Simulation summary

Q: What does DFT (r2SCAN) give for La3Au4Zn2 [Amm2, orthorhombic]?
A: The C44 is 25.0 GPa, the C55 is 31.3 GPa and the C66 is 32.0 GPa.

Q: What does DFT (r2SCAN) give for K2Sn(SO4)2 [R-3m, rhombohedral]?
A: The principal EFG component V_zz at the S site is -0.97 ×10²¹ V/m², the sulfur electric field gradient (EFG) asymmetry parameter is 0.00, the S quadrupolar coupling constant C_Q (absolute value) is 1.62 MHz and the highest NQR transition frequency for S is 0.811 MHz.

Task: estimate the DFT (r2SCAN) result for BaAu3Ga4 [P4/mmm] (remark: metallic, and in good metals electrons carry most of the heat).
Answer: K/G 3.18, speed of sound (longitudinal) 3.26 km s⁻¹, transverse sound velocity 1.53 km s⁻¹, Debye-averaged speed of sound 1.73 km s⁻¹, θ_Debye 185 K and minimum lattice thermal conductivity 0.46 W/m·K

Q: What does r2SCAN+U give for Sr2MnWO6 [C2/m, monoclinic]?
A: The C44 is 34.2 GPa, the C55 is 65.2 GPa, the C66 is 39.0 GPa, the C15 is -10.7 GPa, the C25 is -1.1 GPa and the C35 is -13.2 GPa.

Q: What does vdW-DF-cx give for ZrIrNiSn [R3m, rhombohedral] (-2.4% uniaxial strain along [11-20])?
A: The DOS within ~0.2 eV of E_F is 0.680 states/eV per atom and the mean Fermi speed is 3.440 10⁵ m/s.

Q: What does DFT (PBEsol) give for Ti4AuAsP2 [P-6m2, hexagonal]?
A: The DOS within ~0.2 eV of E_F is 0.786 states/eV per atom.

Q: What does r2SCAN+rVV10 give for a-Si0.58N0.42 (2.717 g/cm3) (remark: a learned potential made the glass; this method failed its lab check; its conductivities tend to be low)?
A: The 600 K thermal conductivity by the Allen-Feldman (AF) method is 1.22 W/m·K.

Task: estimate the r2SCAN+rVV10 result for Na2BaSrBr6 [R3, rhombohedral].
Answer: volume per atom 33.8 Å³/atom

Task: estimate the r2SCAN+rVV10 result for C2H3KS3 [P21/c].
Answer: shear modulus 6.3 GPa, modulus of elasticity in tension 16.0 GPa, Poisson ratio 0.28, D_calc 1.72 g cm⁻³, bulk modulus of elasticity 12.0 GPa and universal anisotropic index 0.52

Task: estimate the DFT (r2SCAN) result for Ni5Al6 [Immm, orthorhombic] (+2% biaxial strain in the (001) plane).
Answer: calculated band gap 0.00 eV

Task: estimate the DFT (r2SCAN) result for Li3Ca2IrO6 [C2/m].
Answer: J_s 0.17 T

Q: What does DFT (r2SCAN) give for Ba2ZrF8 [Pnma, orthorhombic] (at 300 K)?
A: The phonon thermal conductivity along the a axis is 0.88 W/m·K, the κ_ph ∥ b is 1.4 W/m·K and the phonon thermal conductivity parallel to c is 1.3 W/m·K.